Simulation summary

YSc2Al6 (#191); DFT-r2SCAN (remark: metallic, and in good metals electrons carry most of the heat); bulk modulus divided by modulus of rigidity: 1.20; speed of sound (longitudinal): 7.42 km s⁻¹; shear wave velocity: 4.66 km s⁻¹; average sound velocity: 5.13 km s⁻¹; Debye characteristic temperature: 572 K; theoretical minimum κL: 1.3 W/m-K
β-lithium gallate; DFT-r2SCAN; bulk modulus divided by modulus of rigidity: 1.88; speed of sound (longitudinal): 6.22 km s⁻¹; shear wave velocity: 3.46 km s⁻¹; average sound velocity: 3.86 km s⁻¹; Debye characteristic temperature: 521 K; theoretical minimum κL: 1.5 W/m-K; vs experiment: transverse speed of sound = 3500 m/s (orthorhombic, class 2mm, piezoelectrically stiffened shear mode v4D)
Na2Cu5Si4O14 (P-1); DFT-r2SCAN; bulk modulus divided by modulus of rigidity: 1.57; speed of sound (longitudinal): 5.43 km s⁻¹; shear wave velocity: 3.19 km s⁻¹; average sound velocity: 3.53 km s⁻¹; Debye characteristic temperature: 460 K; theoretical minimum κL: 1.3 W/m-K
Pt8In2Sb (#123); DFT-r2SCAN (remark: metallic, and in good metals electrons carry most of the heat); bulk modulus divided by modulus of rigidity: 3.10; speed of sound (longitudinal): 4.14 km s⁻¹; shear wave velocity: 1.97 km s⁻¹; average sound velocity: 2.21 km s⁻¹; Debye characteristic temperature: 256 K; theoretical minimum κL: 0.68 W/m-K